TaInSr2O6 (P21/c), at 600 K by r²SCAN => κph 2.3 W/(m·K), κL (isotopically pure) 2.3 W/(m·K), polycrystalline lattice thermal conductivity (100 nm grain size) 2.0 W/(m·K), lattice thermal diffusivity αL 0.79 mm²/s, CV/V 2.91 MJ/(m³ K), anharmonic linewidth/frequency (heat-capacity-weighted, %) 6.4
CaSr2BaTe4 (P2/m), at 300 K by r2SCAN+rVV10 => lattice thermal conductivity κL in the a direction 4.3 W/(m·K), LTC along the b-axis 4.8 W/(m·K), phonon thermal conductivity parallel to c 4.5 W/(m·K)
La2CuAlS5 (Cmc21), at 300 K by r²SCAN => κph 1.8 W/(m·K), κL (isotopically pure) 1.8 W/(m·K), polycrystalline lattice thermal conductivity (100 nm grain size) 1.4 W/(m·K), lattice thermal diffusivity αL 1.0 mm²/s, CV/V 1.78 MJ/(m³ K), anharmonic linewidth/frequency (heat-capacity-weighted, %) 2.6
Hf2La2O5Se2 (I4/mmm), at 600 K by r²SCAN => κph 3.9 W/(m·K), κL (isotopically pure) 3.9 W/(m·K), polycrystalline lattice thermal conductivity (100 nm grain size) 3.0 W/(m·K), lattice thermal diffusivity αL 1.8 mm²/s, CV/V 2.13 MJ/(m³ K), anharmonic linewidth/frequency (heat-capacity-weighted, %) 4.3
GeSi (P-3m1), at 600 K by r²SCAN => κph 30 W/(m·K), κL (isotopically pure) 32 W/(m·K), polycrystalline lattice thermal conductivity (100 nm grain size) 14 W/(m·K), lattice thermal diffusivity αL 16 mm²/s, CV/V 1.86 MJ/(m³ K), anharmonic linewidth/frequency (heat-capacity-weighted, %) 0.78
diaspore (AlO(OH)) (Pnma), at 600 K by r²SCAN => κph 13 W/(m·K), κL (isotopically pure) 13 W/(m·K), polycrystalline lattice thermal conductivity (100 nm grain size) 11 W/(m·K), lattice thermal diffusivity αL 2.9 mm²/s, CV/V 4.32 MJ/(m³ K), anharmonic linewidth/frequency (heat-capacity-weighted, %) 2.2
AlInMnS4 (I-4), at 300 K by r²SCAN => κph 7.8 W/(m·K), κL (isotopically pure) 7.8 W/(m·K), polycrystalline lattice thermal conductivity (100 nm grain size) 3.6 W/(m·K), lattice thermal diffusivity αL 4.9 mm²/s, CV/V 1.58 MJ/(m³ K), anharmonic linewidth/frequency (heat-capacity-weighted, %) 0.95
ZnSr2P2 (Cmc21), at 300 K by r2SCAN+rVV10 => lattice thermal conductivity κL in the a direction 1.9 W/(m·K), LTC along the b-axis 0.64 W/(m·K), phonon thermal conductivity parallel to c 1.5 W/(m·K)
Ba3B2S6 (C2/c), at 300 K by r2SCAN+rVV10 => lattice thermal conductivity κL in the a direction 1.9 W/(m·K), LTC along the b-axis 1.8 W/(m·K), phonon thermal conductivity parallel to c 1.5 W/(m·K)
thiospinel Sc2MnS4, at 300 K by r²SCAN => κph 9.0 W/(m·K), κL (isotopically pure) 9.0 W/(m·K), polycrystalline lattice thermal conductivity (100 nm grain size) 4.4 W/(m·K), lattice thermal diffusivity αL 5.1 mm²/s, CV/V 1.76 MJ/(m³ K), anharmonic linewidth/frequency (heat-capacity-weighted, %) 1.3
MgFeP2O7 (P-1), at 300 K by r2SCAN+U => κph 5.2 W/(m·K), κL (isotopically pure) 5.2 W/(m·K), polycrystalline lattice thermal conductivity (100 nm grain size) 3.7 W/(m·K), lattice thermal diffusivity αL 2.2 mm²/s, CV/V 2.33 MJ/(m³ K), anharmonic linewidth/frequency (heat-capacity-weighted, %) 1.9
NiAs-type IrSn (P63/mmc), at 600 K by r²SCAN (remark: metallic, and in good metals electrons carry most of the heat; by r2SCAN, their part is 75 W/(m K) at 300 K; the lattice part leaves out scattering by electrons, so may be too high) => lattice thermal conductivity κL in the a direction 2.5 W/(m·K), LTC along the b-axis 2.5 W/(m·K), phonon thermal conductivity parallel to c 4.9 W/(m·K)
MnLa2O6 (C2/c), at 600 K by r2SCAN+U => lattice thermal conductivity κL in the a direction 1.3 W/(m·K), LTC along the b-axis 1.8 W/(m·K), phonon thermal conductivity parallel to c 2.0 W/(m·K)
silicon pyrophosphate (SiP2O7) (P21/c), at 600 K by r²SCAN => κph 10 W/(m·K), κL (isotopically pure) 10 W/(m·K), polycrystalline lattice thermal conductivity (100 nm grain size) 7.3 W/(m·K), lattice thermal diffusivity αL 2.7 mm²/s, CV/V 3.64 MJ/(m³ K), anharmonic linewidth/frequency (heat-capacity-weighted, %) 1.6
Gd2VO8As (I-4m2), at 600 K by r²SCAN => κph 4.2 W/(m·K), κL (isotopically pure) 4.2 W/(m·K), polycrystalline lattice thermal conductivity (100 nm grain size) 3.3 W/(m·K), lattice thermal diffusivity αL 1.5 mm²/s, CV/V 2.76 MJ/(m³ K), anharmonic linewidth/frequency (heat-capacity-weighted, %) 3.6
IrBi2O6 (Pc), at 300 K by r²SCAN => κph 2.0 W/(m·K), κL (isotopically pure) 2.0 W/(m·K), polycrystalline lattice thermal conductivity (100 nm grain size) 1.8 W/(m·K), lattice thermal diffusivity αL 0.76 mm²/s, CV/V 2.60 MJ/(m³ K), anharmonic linewidth/frequency (heat-capacity-weighted, %) 4.4
VCr2ScO6 (R3), at 600 K by r2SCAN+U => κph 8.6 W/(m·K), κL (isotopically pure) 8.6 W/(m·K), polycrystalline lattice thermal conductivity (100 nm grain size) 6.3 W/(m·K), lattice thermal diffusivity αL 2.3 mm²/s, CV/V 3.71 MJ/(m³ K), anharmonic linewidth/frequency (heat-capacity-weighted, %) 2.2
SrMgS2O8 (R-3), at 300 K by r²SCAN => κph 2.1 W/(m·K), κL (isotopically pure) 2.2 W/(m·K), polycrystalline lattice thermal conductivity (100 nm grain size) 1.9 W/(m·K), lattice thermal diffusivity αL 0.93 mm²/s, CV/V 2.30 MJ/(m³ K), anharmonic linewidth/frequency (heat-capacity-weighted, %) 2.9
half-Heusler BiNiGd, at 300 K by r²SCAN => κph 8.0 W/(m·K), κL (isotopically pure) 8.1 W/(m·K), polycrystalline lattice thermal conductivity (100 nm grain size) 5.9 W/(m·K), lattice thermal diffusivity αL 4.5 mm²/s, CV/V 1.77 MJ/(m³ K), anharmonic linewidth/frequency (heat-capacity-weighted, %) 0.86
GaAuS2 (Cc), at 300 K by r²SCAN => κph 2.8 W/(m·K), κL (isotopically pure) 2.8 W/(m·K), polycrystalline lattice thermal conductivity (100 nm grain size) 1.6 W/(m·K), lattice thermal diffusivity αL 1.6 mm²/s, CV/V 1.71 MJ/(m³ K), anharmonic linewidth/frequency (heat-capacity-weighted, %) 1.7
barium metasilicate (BaSiO3) (C2/c), at 300 K by r²SCAN => lattice thermal conductivity κL in the a direction 2.5 W/(m·K), LTC along the b-axis 2.3 W/(m·K), phonon thermal conductivity parallel to c 2.8 W/(m·K)
vanadium(III) chloride (VCl3) (P-1), at 300 K by r2SCAN+U+rVV10 => κph 4.3 W/(m·K), κL (isotopically pure) 4.3 W/(m·K), polycrystalline lattice thermal conductivity (100 nm grain size) 3.1 W/(m·K), lattice thermal diffusivity αL 2.6 mm²/s, CV/V 1.63 MJ/(m³ K), anharmonic linewidth/frequency (heat-capacity-weighted, %) 2.0
aluminum monoxycarbide (Al2CO) (P-4m2), at 600 K by r²SCAN => κph 22 W/(m·K), κL (isotopically pure) 22 W/(m·K), polycrystalline lattice thermal conductivity (100 nm grain size) 17 W/(m·K), lattice thermal diffusivity αL 6.6 mm²/s, CV/V 3.30 MJ/(m³ K), anharmonic linewidth/frequency (heat-capacity-weighted, %) 1.7
La3BO3S3 (P-1), at 600 K by r²SCAN => κph 1.5 W/(m·K), κL (isotopically pure) 1.5 W/(m·K), polycrystalline lattice thermal conductivity (100 nm grain size) 1.2 W/(m·K), lattice thermal diffusivity αL 0.74 mm²/s, CV/V 1.99 MJ/(m³ K), anharmonic linewidth/frequency (heat-capacity-weighted, %) 5.1
bismuth(III) telluride (Bi2Te3) (P-3m1), at 300 K by r2SCAN+rVV10 => lattice thermal conductivity κL in the a direction 2.6 W/(m·K), LTC along the b-axis 2.6 W/(m·K), phonon thermal conductivity parallel to c 0.70 W/(m·K) [lab value: Bi2Te3 (R-3m): thermal conductivity 1.5 W/(m K) (in the basal plane, 300 K, lattice part), thermal conductivity 1.01 W/(m K) (single crystal, along c, lattice part)]
Gd3ScO6 (R-3), at 600 K by r²SCAN => κph 4.8 W/(m·K), κL (isotopically pure) 4.8 W/(m·K), polycrystalline lattice thermal conductivity (100 nm grain size) 3.1 W/(m·K), lattice thermal diffusivity αL 1.8 mm²/s, CV/V 2.67 MJ/(m³ K), anharmonic linewidth/frequency (heat-capacity-weighted, %) 3.8
CrMn2O4 (C2/c), at 300 K by r2SCAN+U => lattice thermal conductivity κL in the a direction 18 W/(m·K), LTC along the b-axis 19 W/(m·K), phonon thermal conductivity parallel to c 18 W/(m·K)
palladium thiophosphate (Pd3P2S8) (P-3m1), at 600 K by r2SCAN+rVV10 => κph 1.3 W/(m·K), κL (isotopically pure) 1.4 W/(m·K), polycrystalline lattice thermal conductivity (100 nm grain size) 1.1 W/(m·K), lattice thermal diffusivity αL 0.78 mm²/s, CV/V 1.73 MJ/(m³ K), anharmonic linewidth/frequency (heat-capacity-weighted, %) 2.3
Ba3BPS7 (Pnma), at 300 K by r2SCAN+rVV10 => κph 0.69 W/(m·K), κL (isotopically pure) 0.71 W/(m·K), polycrystalline lattice thermal conductivity (100 nm grain size) 0.59 W/(m·K), lattice thermal diffusivity αL 0.50 mm²/s, CV/V 1.40 MJ/(m³ K), anharmonic linewidth/frequency (heat-capacity-weighted, %) 4.1
C8H10O8P2U (P21/c), at 300 K by r2SCAN+rVV10 => lattice thermal conductivity κL in the a direction 1.3 W/(m·K), LTC along the b-axis 1.2 W/(m·K), phonon thermal conductivity parallel to c 1.0 W/(m·K)
NiGaAlO4 (Imma), at 600 K by r2SCAN+U => lattice thermal conductivity κL in the a direction 16 W/(m·K), LTC along the b-axis 17 W/(m·K), phonon thermal conductivity parallel to c 17 W/(m·K)
AlCrO3 (R-3), at 600 K by r2SCAN+U => κph 14 W/(m·K), κL (isotopically pure) 14 W/(m·K), polycrystalline lattice thermal conductivity (100 nm grain size) 9.7 W/(m·K), lattice thermal diffusivity αL 3.4 mm²/s, CV/V 4.07 MJ/(m³ K), anharmonic linewidth/frequency (heat-capacity-weighted, %) 1.5